Within r²SCAN, CaGeSi [No. 160] is found to have a unit cell volume (hexagonal axes) of 208.0 Å³ and a number of formula units Z of 3.
Li2ZnSnSe4 [Pc] was studied in PBEsol, where its unit cell volume (Z = 2) equals 390.7 Å³.
Within PBEsol, Fe2NiAl2B2 [No. 65] is found to have a unit cell volume of 135.6 Å³ and a number of atoms in the cell of 14.
ZrNbRu2 [No. 123] was studied in r²SCAN, where its unit cell volume equals 66.01 Å³ and its number of atoms in the cell equals 4.
Within r²SCAN, Ca2ZnOsO6 [P21/c] is found to have a unit cell volume of 230.6 Å³, a number of atoms in the cell of 20 and a volume per atom of 11.53 Å³.
BaCr2O4 [Pmmn] was studied in HSE06, where its unit cell volume (Z = 4) equals 374.4 Å³ and its volume per atom equals 13.37 Å³.
LaIrGe3 [No. 107] was studied in LDA, where its unit cell volume equals 191.4 Å³ and its number of atoms in the cell equals 10.
Within HSE06, LiSr2AgTe2F2 [No. 115] is found to have a unit cell volume of 180.3 Å³, a number of atoms in the cell of 8 and a volume per atom of 22.54 Å³.
Cu16Zn7NiSn8S32 [No. 1] was studied in r²SCAN, where its unit cell volume equals 1264 Å³ and its number of formula units Z equals 1.
Within r²SCAN, cubic TaC is found to have a unit cell volume (Z = 4) of 88.86 Å³.
TiTa2Nb4 [C2/m] was studied in PET-OMAD-S (machine-learned potential), where its unit cell volume equals 243.5 Å³, its number of atoms in the cell equals 14 and its volume per atom equals 17.39 Å³.
kagome Fe3Sn2 was studied in r²SCANh, where its unit cell volume (hexagonal axes, Z = 6) equals 507.6 Å³.
CaZn2N2 [No. 164] was studied in r²SCAN0, where its unit cell volume (Z = 1) equals 60.70 Å³.
Ba3P6N8O6 [No. 147] was studied in MACE-MPA-0 (machine-learned potential), where its unit cell volume (Z = 1) equals 307.3 Å³ and its volume per atom equals 13.36 Å³.
BaAuIn3 [No. 107] was studied in r²SCAN, where its unit cell volume equals 279.0 Å³ and its number of atoms in the cell equals 10.
Within PET-MAD-S 1.6 (machine-learned potential), CGe2 [I41/amd] is found to have a unit cell volume of 181.6 Å³ and a number of formula units Z of 4.